Formula; Symmetry; Case; Theory; net magnetization [μ_B/atom]
double perovskite CeIrO₆Sr₂; -; -; r2SCANh; 0.10
F₈SbV; No. 14; -; r2SCAN+rVV10; 0.00
CBi2; P-3; -; r2SCAN+rVV10; 0.00
PS; No. 60; -; r2SCAN+D4; 0.00
AsBa₂I; No. 166; -; DFT-HSE06; 0.00
Ag₅S₃; No. 11; -; r2SCAN+rVV10; 0.00
Br₆CdCs₂V; No. 225; -; r2SCAN+U+rVV10; 0.00
Mn6CN2; P-31m; at 15 GPa; DFT-HSE06; 2.12